DFT results

Within r²SCAN, AuLa2Sn2(001) (C2/m) (outermost layer Sn, subsurface Au) is found to have a work function φ of 3.8 eV.
A Sn substitutional on Cu (site 1 of 2) in luzonite (AsCu3S4) (on 1 of 12 sublattice sites) was studied in r²SCAN, where its lattice parameter c equals 10.91 angstrom, its average distance from the dopant site to its 4 nearest neighbors equals 2.464 angstrom and its volume change per atom equals 4.271 %.
Cl8Cs6Ra (Fm-3m) was studied in r2SCAN+rVV10 shifted to the HSE06 gap, where its long-wavelength refractive index equals 1.55, its optical dielectric constant equals 2.40, its 589 nm refractive index equals 1.57, its Abbe number V_d equals 48, its direct absorption onset at α = 1 μm⁻¹ equals 6.34 eV and its calculated absorption threshold measured from the band-gap energy equals 0.12 eV.
cristobalite-type BO4P was studied in HSE, where its calculated band gap equals 9.4 eV.
Ta2Mn3Fe (R-3m) was studied in r²SCAN, where its absolute value of the spin moment μ_S at the Fe site (SOC included) equals 2.09 μ_B.
Within r2SCAN+rVV10 with HSE06 band edges, a Co substitutional on Ge in Ge8SSe7 (P-1) (2i site at (0.33, 0.73, 0.63)) is found to have an emission bandwidth at 300 K for electron capture by a center of charge 0 of 0.27 eV.
Within PET-OMat-S (machine-learned potential), B3N2VZr4 (R-3m) is found to have a K_0 of 204 GPa.
AlAs4CuGeSi (I-4) was studied in HSE, where its net magnetic moment μ equals 0.0 μ_B/atom.
CaNi2Al (P4/mmm) was studied in SevenNet-l3i5 (machine-learned potential) (remark: without LO-TO splitting), where its highest-frequency Γ mode without LO–TO splitting equals 281 cm⁻¹.
Within r²SCAN, Ni6Co3S8 (Imm2) is found to have a K_0 of 92 GPa.
Rb2RuI6 (Fm-3m) was studied in DFT-LDA, where its maximum atom-resolved spin moment equals 1.272 μ_B.
Within r2SCAN + spin-orbit coupling, Mg2NiO4 (Imma) is found to have a VB spin splitting of 0.00 meV, an α (VB spin splitting) of 0.00 eV Å, a conduction band spin-splitting energy of 0.00 meV and a k-linear conduction-band spin-splitting coefficient of 0.00 eV Å.
Within DD-RSH-CAM, a Mg substitutional on In in InLa3O6 (Cmc2_1) is found to have a donor level (1+/0) above E_v of 1.41 eV, a donor level (1+/0) below E_c of 4.03 eV, an acceptor level (0/1-) above E_v of 2.01 eV and an acceptor level (0/1-) below E_c of 3.42 eV.
InVF6 (P-31c) was studied in r2SCAN+U, where its principal component of the electric field gradient at the indium site equals -2.40 ×10²¹ V/m², its asymmetry parameter of the electric field gradient at In equals 0.00, its absolute value of eQV_zz/h at the indium nucleus equals 44.7 MHz, its highest-frequency In NQR line equals 7.45 MHz, its principal component of the electric field gradient at the vanadium site equals 8.12 ×10²¹ V/m² and its asymmetry parameter of the electric field gradient at V equals 0.00.
Li3PSSe3 (Cm) was studied in DD-PBE0, where its calculated lowest direct band-gap energy E_dir equals 3.680 eV.
Within HSE, the Te self-interstitial in Cd4SeTe3 (R3m) is found to have a double donor level (2+/1+) above E_v of 0.01 eV, a double donor level (2+/1+) below E_c of 1.18 eV, a donor level (1+/0) above E_v of 0.12 eV and a donor level (1+/0) below E_c of 1.07 eV.
Within HSE06 + spin-orbit coupling, electron carriers in ADP (H6NO4P) (I-42d) is found to have a S at carrier concentration 1e+18 cm⁻³ and T = 300 K of -409 uV/K, a S at carrier concentration 1e+19 cm⁻³ and T = 300 K of -218 uV/K and a S at carrier concentration 1e+20 cm⁻³ and T = 300 K of -71 uV/K.
CuSrZn3 (Cmcm) was studied in r²SCAN, where its E_form equals -0.2 eV/atom.
Within r²SCAN, BaIrZn2Ge (P4/mmm) is found to have an imaginary part of the dielectric constant due to interband transitions at 0.5 eV of 1.4, an imaginary part of the dielectric constant due to interband transitions at 0.75 eV of 3.8, an imaginary part of the dielectric constant due to interband transitions at 1 eV of 9.4, an imaginary part of the dielectric constant due to interband transitions at 1.25 eV of 10, an imaginary part of the dielectric constant due to interband transitions at 1.5 eV of 10 and an imaginary part of the dielectric constant due to interband transitions at 2 eV of 9.9.
Within r²SCAN, IrMg2O8Rh (Cmmm) (temperature: 300 K) is found to have a median group speed of heat-carrying modes in the direction of best heat conduction of 3.4 km s⁻¹ and a median phonon lifetime (heat-carrying modes, κ_max direction) of 12 ps.
Au3CuLa2 (Pmm2) was studied in r²SCAN, where its principal component of the electric field gradient at the copper site equals 7.32 ×10²¹ V/m², its asymmetry parameter of the electric field gradient at Cu equals 0.07, its absolute value of eQV_zz/h at the copper nucleus equals 38.9 MHz and its highest-frequency Cu NQR line equals 19.5 MHz.
orthorhombic HNaO was studied in r2SCAN+rVV10, where its sliding energy barrier equals 5.94 meV/Å^2 and its sliding barrier ΔE_slide (larger value if there are two inequivalent gaps) equals 5.94 meV/Å^2.
Within r2SCAN+U, AgO15V6 (Cm) is found to have an elastic stiffness C11 of 96.2 GPa, an elastic stiffness C12 of 68.2 GPa, an elastic stiffness C13 of 47.4 GPa, an elastic stiffness C22 of 291 GPa, an elastic stiffness C23 of 82.0 GPa and an elastic stiffness C33 of 140 GPa.
K2PdC2 (P-3m1) was studied in r2SCAN + spin-orbit coupling, where its intrinsic Seebeck coefficient at 900 K with DOS scattering equals -727 uV/K.
Within HSE, AgBr6Cs2Pu (Fm-3m) is found to have a calculated min. direct gap of 3.13 eV.
Within r²SCAN, Al4ScTa2 (I4/mmm) is found to have an electronic DOS in a window of about ±0.2 eV centered on the Fermi energy of 0.366 states/eV per atom.
Within r²SCAN, Rh12Sc3Ta (P4/mmm) is found to have a distance between nearest rhodium atoms of 2.70 angstrom, a closest Ta–Rh contact distance of 2.70 angstrom and a closest Sc–Rh contact distance of 2.75 angstrom.
Fe8Hf2TaZr(01-12) (P3m1) was studied in r²SCAN, where its E_surf equals 2.7 J/m2.
Fm-3m CaO(100) on R-3m BaGeF6(01-12), fit 2 was studied in r2SCAN+rVV10 with HSE06 band edges, where its valence-band edge of CaO above that of BaGeF6 equals 4.27 eV and its conduction-band edge of CaO above that of BaGeF6 equals 1.02 eV.
Within r²SCAN, Mg3Rh4Zn (R-3m) is found to have a K_0 of 142 GPa.
CoNi3S4 (P-43m) was studied in r²SCAN, where its average volume per atom equals 16 Å^3/atom.
Within r2SCAN shifted to the HSE06 gap, SrCaCl2F2 (P4/nmm) is found to have a long-wavelength refractive index of 1.69, an optical dielectric constant of 2.84, a 589 nm refractive index of 1.70, a long-wavelength Δn of 0.018, an optical anisotropy Δn (589 nm) of 0.019 and an Abbe number V_d of 58.